Simulation summary

EuFe2As2 in I4/mmm by DFT (r2SCAN) → 5d-projected local density of states at the Fermi level per eV per europium atom 0.14, 4f-projected local density of states at the Fermi level per eV per europium atom 0.36, 3d-projected local density of states at the Fermi level per eV per iron atom 0.22, 4s-projected local density of states at the Fermi level per eV per arsenic atom 0.009, 4p-projected local density of states at the Fermi level per eV per arsenic atom 0.059
Nb5SnGe2 in I4/mcm by DFT (r2SCAN) → 4d-projected local density of states at the Fermi level per eV per niobium atom 0.68, 5s-projected local density of states at the Fermi level per eV per tin atom 0.006, 5p-projected local density of states at the Fermi level per eV per tin atom 0.062, 4s-projected local density of states at the Fermi level per eV per germanium atom 0.004, 4p-projected local density of states at the Fermi level per eV per germanium atom 0.089
Ba2AgAu6Ga in R-3m by DFT (r2SCAN) → 5d-projected local density of states at the Fermi level per eV per barium atom 0.60, 4d-projected local density of states at the Fermi level per eV per silver atom 0.070, 5d-projected local density of states at the Fermi level per eV per gold atom 0.067, 4s-projected local density of states at the Fermi level per eV per gallium atom 0.15, 4p-projected local density of states at the Fermi level per eV per gallium atom 0.27
Fe2Rh in P-3m1 by DFT (r2SCAN) → 3d-projected local density of states at the Fermi level per eV per iron atom 0.19, 4d-projected local density of states at the Fermi level per eV per rhodium atom 0.12
Ti5Nb in Amm2 by DFT (r2SCAN) → 3d-projected local density of states at the Fermi level per eV per titanium atom 0.95, 4d-projected local density of states at the Fermi level per eV per niobium atom 0.73
Ca2ZrIr4Ga3 in P-4m2 by DFT (r2SCAN) → 3d-projected local density of states at the Fermi level per eV per calcium atom 0.22, 4d-projected local density of states at the Fermi level per eV per zirconium atom 0.97, 5d-projected local density of states at the Fermi level per eV per iridium atom 0.48, 4s-projected local density of states at the Fermi level per eV per gallium atom 0.053, 4p-projected local density of states at the Fermi level per eV per gallium atom 0.37
Ca2Pd4ZnSi3 in P-4m2 by DFT (r2SCAN) → 3d-projected local density of states at the Fermi level per eV per calcium atom 0.41, 4d-projected local density of states at the Fermi level per eV per palladium atom 0.26, 3d-projected local density of states at the Fermi level per eV per zinc atom 0.011, 3p-projected local density of states at the Fermi level per eV per silicon atom 0.64
Na3PaHf2S6 in C2/m by DFT (r2SCAN) → 6d-projected local density of states at the Fermi level per eV per protactinium atom 0.37, 5f-projected local density of states at the Fermi level per eV per protactinium atom 1.26, 5d-projected local density of states at the Fermi level per eV per hafnium atom 0.91, 3p-projected local density of states at the Fermi level per eV per sulfur atom 0.058
Ce2Pb3Bi3 in Pmmm by r2SCAN+rVV10 → 5d-projected local density of states at the Fermi level per eV per cerium atom 0.45, 4f-projected local density of states at the Fermi level per eV per cerium atom 0.89, 6s-projected local density of states at the Fermi level per eV per lead atom 0.066, 6p-projected local density of states at the Fermi level per eV per lead atom 0.48, 6s-projected local density of states at the Fermi level per eV per bismuth atom 0.042, 6p-projected local density of states at the Fermi level per eV per bismuth atom 0.40
Mg3Cu4Ga4 in Immm by DFT (r2SCAN) → 3d-projected local density of states at the Fermi level per eV per copper atom 0.068, 4s-projected local density of states at the Fermi level per eV per gallium atom 0.077, 4p-projected local density of states at the Fermi level per eV per gallium atom 0.38
Ta4NiGa in P4/mcc by DFT (r2SCAN) → 5d-projected local density of states at the Fermi level per eV per tantalum atom 0.59, 3d-projected local density of states at the Fermi level per eV per nickel atom 0.31, 4s-projected local density of states at the Fermi level per eV per gallium atom 0.009, 4p-projected local density of states at the Fermi level per eV per gallium atom 0.057
NbMnSn4 in P6222 by DFT (r2SCAN) → 4d-projected local density of states at the Fermi level per eV per niobium atom 0.75, 3d-projected local density of states at the Fermi level per eV per manganese atom 0.53, 5s-projected local density of states at the Fermi level per eV per tin atom 0.041, 5p-projected local density of states at the Fermi level per eV per tin atom 0.34
Cr2Pd3Pt3 in Pmmm by DFT (r2SCAN) → 3d-projected local density of states at the Fermi level per eV per chromium atom 1.30, 4d-projected local density of states at the Fermi level per eV per palladium atom 1.13, 5d-projected local density of states at the Fermi level per eV per platinum atom 1.16
Ti2Co7 in Fmmm by DFT (r2SCAN) → 3d-projected local density of states at the Fermi level per eV per titanium atom 0.69, 3d-projected local density of states at the Fermi level per eV per cobalt atom 0.78
Ta2Mo in I4/mmm by DFT (r2SCAN) → 5d-projected local density of states at the Fermi level per eV per tantalum atom 0.70, 4d-projected local density of states at the Fermi level per eV per molybdenum atom 0.96
Ta3C2 in P-3m1 by DFT (r2SCAN) → 5d-projected local density of states at the Fermi level per eV per tantalum atom 0.38, 2p-projected local density of states at the Fermi level per eV per carbon atom 0.065